First-principles data

Compound & Space group & Method & Remark & Result \\
\hline
Hf$_{3}$Te$_{2}$(001) contact to ZnGeO$_{3}$(0001) & - & r²SCAN+rVV10 with HSE06 band edges & this method failed a lab check: a barrier's change between two metals on one substrate & electron injection barrier 1.40 eV; hole injection barrier 3.06 eV \\
BaRhInSn & R3m & PBEsol & - & ΔE$_{f}$ -0.48 eV/atom \\